Calculated properties

According to HSE06, monoclinic K3ErO3 in #12 (remark: 4f levels left out) has a computed minimum direct energy gap of 3.70 eV.

According to PBEsol, RuSiO4 in I41md has a formation energy of -1.91 eV atom⁻¹.

At the an independent-particle absorption spectrum (r²SCAN, shifted to HSE06's gap) level, orthorhombic SbI2Cl in #71 (gap: HSE06, wavelength: 589, thickness: 500) shows a computed absorption onset relative to the band gap of 0.21 eV, a spread in the absorption edge across light polarizations of 0.11 eV, a theoretical maximum solar cell efficiency for a film 500 nm thick of 25.5 % and a birefringence value (Δn) at λ = 589 nm of 1.936.

According to r2SCAN, orthorhombic Sc2Ti2Fe2P3 in #38 has a current spin polarization P (maximized over direction) of 0.0 %, a maximum altermagnetic spin splitting of 0.00 eV, an average altermagnetic (AM) splitting of opposite-spin bands of 0.000 eV and an E(lowest non-altermagnetic order) − E(lowest altermagnetic order) of -4.5 meV per magnetic atom.